Computed values

CaRhNiGe2 (I-4m2) by HSE06 → unit cell volume 170.0 Å³, number of formula units Z 2, volume per atom 17.00 Å³
manganese (Mn) (Pm-3n) by SevenNet-l3i5 (machine-learned potential) → unit cell volume (8 atoms) 88.48 Å³
IrKSe₂ (R-3m) by PBEsol → cell volume (hexagonal axes, Z = 3) 267.9 Å³
Bi₄HfTi₄ (I4/m) by r2SCAN → volume of the conventional unit cell 438.3 Å³, number of formula units Z 2
SrNb2O6 (Pnma) by HSE06 → unit cell volume 473.0 Å³, number of formula units Z 4
Au₂Na (Fd-3m) by SevenNet-l3i5 (machine-learned potential) → conventional cell volume (24 atoms) 504.7 Å³
O₅SnW (Amm2) by r2SCAN → cell volume 194.9 Å³, number of atoms in the cell 14
CrO₆Ta₂ (P4₂/mnm) by PBE → volume of the unit cell 207.7 Å³, number of formula units Z 2
OsSb₄Si₄ (P1) by PET-OMAD-S (machine-learned potential) → cell volume V 203.7 Å³, number of formula units Z 1, volume per atom 22.64 Å³
Sc2CuAl (P4/mmm) by r2SCAN → unit cell volume 72.92 Å³, number of formula units Z 1
Ti2Nb2In (C2/m) by PBEsol → unit cell volume (Z = 2) 178.1 Å³, volume per atom 17.81 Å³
AlIr₂Mg₂ (Immm) by PBEsol → unit cell volume (10 atoms) 167.0 Å³